First-principles data

According to r²SCAN+U, rhombohedral Mn4O8Zn in R-3m, rhombohedral has a 3d-projected electron count per Zn site in the occupied bands of 9.9, a normalized first moment of the occupied Zn 3d projected density of states about the VBM of -6.00 eV, a 3d-projected electron count per Mn site in the occupied bands of 4.9, a normalized first moment of the occupied Mn 3d projected density of states about the VBM of -5.05 eV, a 2p-projected electron count per O site in the occupied bands of 5.0 and a normalized first moment of the occupied O 2p projected density of states about the VBM of -4.79 eV.

According to r2SCAN meta-GGA, tetragonal Li8N2Te in I4_1md, tetragonal has a bulk modulus of 50 GPa.

At the r2SCAN meta-GGA level, the orthorhombic AsMn3 (010) surface in Cmcm, orthorhombic shows a vacuum work function of 3.6 eV.

According to GGA-PBEsol, In4NPAs2 in R3m has a formation enthalpy of 0.0 eV/atom.

According to PBE0, a complex of a magnesium atom occupying a silicon lattice site and a germanium atom occupying a silicon lattice site in beta-silicon nitride (remark: Ge_Si–Mg_Si(-2) is lower with its parts further apart; Ge_Si–Mg_Si(-4) has rearranged away from the named sites; some electrons of Ge_Si–Mg_Si(-4) may be the host's own; Ge_Si–Mg_Si(-4) may not be converged) has a (4-/2-) transition level above the valence band of 5.74 eV.

Measurements on RbH2PO4 (I-42d) find a formation enthalpy of -1569.7 kJ/mol (298 K). At the vdW-DF3-opt2 level, RbH2PO4 in I-42d shows a formation enthalpy of -1.9 eV/atom.

According to optB88-vdW, Ni2ZrSnO6 in R3 (spins alternating (0001) planes) has a computed bandgap energy of 1.2 eV.

According to HSE06 hybrid DFT, Sc on Al's site next to interstitial H in wurtzite AlN in P63mc (remark: shallow levels aren't counted) has a highest stable charge state of 1 e and a most negative thermodynamically stable charge state of -1 e.

According to r²SCAN+rVV10 with HSE06 band edges, a cubic K(110) contact to orthorhombic CaPtO3(110) (remark: this method failed a lab check: a barrier's change between two metals on one substrate) has a Schottky barrier Φ_n of 2.19 eV and a Schottky barrier Φ_p of 0.921 eV.

According to MACE-MPA-0 (machine-learned potential), tetragonal AuZr in P4/nmm, tetragonal has an average volume per atom of 20 Å^3/atom.

At the r2SCAN meta-GGA level, Ca3Ga4Si2 in C2/m shows an average volume per atom of 22 Å^3/atom.

According to r²SCAN with HSE06 band edges, a native oxygen interstitial in orthorhombic zinc tantalate (remark: further charges may be stable) has a (2+/3+) triple donor level above the valence band of 0.89 eV, a (2+/3+) triple donor level below the conduction band of 3.76 eV, a (+/2+) double donor level above the valence band of 1.05 eV, a (+/2+) double donor level below the conduction band of 3.60 eV, a (0/+) donor level above the valence band of 1.40 eV and a (0/+) donor level below the conduction band of 3.25 eV.

At the r²SCAN+D3(BJ)-ATM level, the monoclinic CdMg2Te3 (010) surface in Cc, monoclinic (13.7 Å thin film) shows a VBM depth below vacuum of 6.0 eV.

Experiment gives WO3 (P21/c) a density of 7.16 g/cm³ (crystalline, approximate). At the r2SCAN meta-GGA level, orthorhombic WO3 (tungsten trioxide) in Pnma, orthorhombic shows a ρ_calc of 7.38 g/cm3.

At the r2SCAN meta-GGA level, monoclinic Ba4In2O in P2_1/m, monoclinic shows a formation energy relative to the convex hull of 53 meV/atom, an E_coh of 3.37 eV/atom and a ρ_calc of 4.60 g/cm3.

At the r2SCAN meta-GGA level, rhombohedral Ga3In3Mg in R-3, rhombohedral (remark: elastically unstable) shows an elastic stiffness constant C15 of 0.0 GPa.